Computed values

Y$_{2}$O$_{2}$(CO$_{3}$) in Ama2
functional: r²SCAN + spin-orbit coupling
VB spin splitting: 1 meV
conduction-band spin splitting: 0.00 meV

Cs$_{2}$LiNd(BO$_{3}$)$_{2}$ in Pbcm
functional: DFT-r2SCAN
electron polaron coupling constant α: 5.64
Fröhlich coupling constant α for holes: 10.6
average longitudinal optical (LO) phonon energy: 40 meV

La$_{3}$Pd$_{2}$In$_{3}$ in P$\bar{6}$2m
functional: DFT-r2SCAN
average volume per atom: 27 Å³ per atom

PdSe4S2Br2 in P-1
functional: DFT-HSE06
calculated bandgap: 1.8 eV